First-principles data

With the study of a defect (r2SCAN+rVV10, against HSE06's band edges), we obtain for Zr on Ta's site in TaOI3 in C2/m an E_form (mid-gap Fermi level, growth conditions favoring the defect) of 0.91 eV.

With r2SCAN+rVV10, we obtain for Al4As2Se3 in Fdd2 a formation enthalpy of -0.82 eV per atom.

Calculations on As3Ca2Ni4Pt in P-4m2 with r²SCAN yield a free-carrier plasma frequency of 3.99 eV, a √⟨v_F²⟩ of 3.77 ×10⁵ m/s, a ρ·λ of 12.0 ×10⁻¹⁶ Ω m², a minimum plasma energy ħω_p of 2.64 eV, a maximum Drude plasma frequency of 4.52 eV and an electrical resistivity times electron mean free path (ρ·λ) for transport along the best axis of 9.53 ×10⁻¹⁶ Ω m².

Calculations on InO8P2Y in I-4m2 (300 K) with r²SCAN yield a 50% quantile of the κ_L-weighted phonon frequency distribution for a 100 nm grain size of 93 1/cm and a 90% quantile of the κ_L-weighted phonon frequency distribution for a 100 nm grain size of 233 1/cm.

Calculations on HgI6U in P-1 with HSE yield a theoretical minimum direct band gap of 2.27 eV.

With r²SCAN, we obtain for Ag2MgP2S6 in C2/c an energy above the ground-state hull of 0.0 meV/atom, a cohesive energy (E_coh) of 3.47 eV per atom and a crystallographic density D_x of 3.46 g/cc.

With r2SCAN+U, we obtain for F10NaTi3 in Fdd2 an energy above the ground-state hull of 8 meV/atom and a crystallographic density D_x of 2.94 g/cc.

With r²SCAN, we obtain for ScY4 in I4/mmm a spontaneous magnetization of 0.044 T and a spin polarization of the density of states at the Fermi level of 20 %.

Calculations on a film of trigonal BiPO4(10-10) on tetragonal BPO4(100) with r2SCAN+rVV10 yield a minimum interfacial distance of 1.42 Å.

Calculations on As2NpSr in R-3m with r2SCAN+rVV10 yield an As NQCC (absolute value) of 14.6 MHz and a frequency of the uppermost As NQR line of 7.30 MHz.

Calculations on zinc-blende GaSb in F-43m (+2% biaxial strain in the (001) plane) with HSE yield an atomic volume of 29.5 A^3/atom.

Calculations on substitutional carbon on the oxygen site in As2Ba3O16P4 in C2/c (8f site at (0.16, 0.43, 0.34)) with r2SCAN with HSE06 band edges yield a zero-phonon line (ZPL) for hole capture at q = -1 of 3.29 eV, a relaxation energy for hole capture in charge state -1 of 2.14 eV, a ⟨ħω⟩ (h⁺ capture, initial q = -1) of 34 meV, a lower limit on the Huang–Rhys factor for hole capture by a center of charge -1 of 63.1, a classical barrier height E_b for nonradiative h⁺ capture at q = -1 of 0.15 eV and a photoluminescence peak energy for radiative recombination of a valence-band hole with the defect in charge state -1 of 1.15 eV.